Computed values

| compound | symmetry | case | measured | theory | remark | result |
|---|---|---|---|---|---|---|
| Cu3S2Se | R3m | - | - | PET-OMat-S (machine-learned potential) | - | shear modulus (Hill average) 12.41 GPa; Young's modulus (Hill average) 35.37 GPa; elastic constant C11 88.80 GPa; elastic constant C12 70.07 GPa; elastic constant C13 68.40 GPa; elastic constant C33 121.6 GPa |
| Re(0001) on a Li3PO4(110) substrate | - | - | - | r2SCAN+rVV10 | this method failed a lab check: a work of adhesion's change between two substrates | work of separation 0.730 J/m²; work of adhesion (at most twice the metal's surface energy) 0.728 J/m²; contact angle 141 degrees |
| HfTiCr4 | F-43m | - | - | r²SCAN | - | wavelength (dip in reflectance) 400 nm; reflectance (dip in reflectance) 56 % |
| Ba10V6O25 | P-6 | ion: Cu, by: interstitial, directions: 1 | - | a learned potential (on structures that it relaxed and DFT didn't) | - | migration barrier for interstitial Cu along the easiest path, by a learned potential 2.58 eV |
| Sr2IrPtO6 | P-3m1 | - | - | r²SCAN | - | theoretical band gap 0.00 eV |
| PtSnSe | P2_13 | at T = 600 K | - | r²SCAN | - | frequency below which heat is carried (50%) 44 cm-1; frequency below which heat is carried (90%) 83 cm-1 |
| GaSb3Se6 | Cmc2_1 | - | - | r2SCAN+rVV10 | - | mean Bader charge (Ga) 1.07 e; mean Bader charge (Sb) 1.03 e; mean Bader charge (Se) -0.69 e |
| Sm5Pt2O12 | C2/m | - | - | r²SCAN | - | sizes of spin moments without 4f moments (with spin-orbit coupling, Pt) 0.14 μB; net spin moment without 4f moments (with spin-orbit coupling) 0.76 μB per formula unit |
| SrPd2Sb | Pnma | - | - | r²SCAN | - | states at the Fermi level per eV per atom of its element (Sr 4d) 0.22; states at the Fermi level per eV per atom of its element (Pd 4d) 0.23; states at the Fermi level per eV per atom of its element (Sb 5s) 0.027; states at the Fermi level per eV per atom of its element (Sb 5p) 0.47 |
| CuZn2AlTe4 | I-42m | at 300 K | - | r2SCAN+rVV10 | - | frequency below which heat is carried (50%) 33 cm-1; frequency below which heat is carried (90%) 72 cm-1 |
| Pd2PtGa | P4/mbm | - | - | r²SCAN | - | electrons per atom (filled shells, Ga 4p) 2.0; band centre from the Fermi level (filled shells, Ga 4p) -4.15 eV |
| Na2HoTmS4 | P2/m | - | - | r²SCAN | - | mean electron mass 0.56 electron masses |
| BaAlCr2O8 | P1 | - | - | r2SCAN+U | - | electrons per atom (filled shells, O 2p) 4.8; band centre from the valence band top (filled shells, O 2p) -4.54 eV |
| cubic ZrB12(100)/cubic Cu(100) interface, coincidence cell 3 | - | - | - | r2SCAN+rVV10 | - | work of separation 3.60 J/m²; shortest distance across 2.12 Å; contact potential 0.143 eV |
| monoclinic Cu2GeS3 | Cc | interstitial H | - | HSE | - | transition level above valence band (+1/-1) 0.79 eV; transition level below conduction band (+1/-1) 0.41 eV |
| K3PmY2Se6 | C2/m | - | - | r2SCAN+rVV10 | 4f levels left out | energy above hull 2 meV/atom; density 4.35 g/cm³ |
| Pd2InGe | P2_1/m | - | - | r²SCAN | - | states at the Fermi level 0.40 per eV per atom |
| (10-10)-oriented ZrNiAl-type YbPdSn surface | - | outermost layer YbPdSn, subsurface Sn | - | r²SCAN | - | work function 3.78 eV |
| an amorphous solid of 6.2% H, 49.5% N, 44.3% Si by atoms, at 2.8 g/cm³ | - | - | - | r2SCAN+rVV10 | a learned potential made the glass | mean Born charge (H) -0.45 e; mean Born charge (N) -2.59 e; mean Born charge (Si) 2.94 e |
| LaPd2Si | R-3m | - | - | DFT-LDA | - | volume 19.2 Å³ per atom |
| Ba7ZnBi2O2 | I4/mmm | - | - | r2SCAN+rVV10 | - | field gradient Vzz (Zn) 1.94 ×10²¹ V/m²; field gradient's asymmetry (Zn) 0.00; quadrupole coupling size (Zn) 5.72 MHz; highest NQR line (Zn) 1.71 MHz; field gradient Vzz (Bi) -11.3 ×10²¹ V/m²; field gradient's asymmetry (Bi) 0.00 |
| (0 0 1)-oriented Ba2YbCu3O7 surface | Pmmm | outermost layer Cu, subsurface 2 O | - | r²SCAN | - | work function 5.70 eV |
| Li3N-type sodium nitride | - | - | - | r²SCAN | - | interband ε2 (3 eV) 8.0; interband ε2 (5 eV) 1.4 |
| beta-tin(II) sulfide | - | - | SnS (orthorhombic, Pnma): band gap 1.08 eV | HSE12s | - | theoretical band gap 0.62 eV |
| WFe2Ir | P4/mmm | - | - | r²SCAN | - | absorption of a small sphere in water (400 to 700 nm) 9.2 μm²/μm³; absorption of a small sphere in water (700 to 1350 nm) 3.1 μm²/μm³ |
| Co5WSi4 | P4/mmm | - | - | GGA-PBEsol | - | energy of formation -0.46 eV per atom |
| Ir2ZrGe | Cmcm | - | - | r²SCAN | - | interband ε2 (0.5 eV) 49; interband ε2 (0.75 eV) 40; interband ε2 (1 eV) 30; interband ε2 (1.25 eV) 24; interband ε2 (1.5 eV) 23; interband ε2 (2 eV) 23 |
| (0 1 0)-oriented Ag3SbS4 surface | Pmn2_1 | outermost layer 2 S, subsurface 2 Ag | - | r²SCAN | - | outer atoms move out from slab middle (S) 0.11 Å |
| hydronium nitrate | Pna2_1 | - | density 1.764 g/cm³ (solid, 194 K) | r2SCAN+rVV10 | - | energy above hull 0.0 meV/atom; cohesive energy 3.64 eV/atom; density 1.94 g/cm³ |
| amorphous P0.8Ti0.2O2.4 on 4H-SiC | - | - | - | r²SCAN | a learned potential made the glass | insulator density 2.097 g/cm³; insulator's optical permittivity 2.366 |
| SrPF | Cmcm | - | - | r²SCAN | - | unscreened plasma energy of free electrons 3.74 eV; least unscreened plasma energy over polarisations 0.13 eV; lowest plasmon 2.60 eV; width of clear window above plasmon 0.49 eV; sunlight absorbed by an opaque piece 61 % |
| Ag2Al2TeS3 | C2 | Te on Al's site | - | r2SCAN with HSE06 band edges | - | zero phonon line (electron capture at charge +1) 1.46 eV; relaxation energy (electron capture at charge +1) 0.49 eV; mean phonon energy (electron capture at charge +1) 22 meV; lower bound on the Huang Rhys factor (electron capture at charge +1) 21.7; classical barrier to nonradiative capture (electron capture at charge +1) 0.49 eV; emission peak if radiative (electron capture at charge +1) 0.98 eV |